Computed values

According to r²SCAN+U, VGa$_{4}$LiO$_{8}$ (C2/m, No. 12) has a b-axis hole mass m$_{h}$,b of 11 m_e and a hole eff. mass (c direction) of 40 m_e.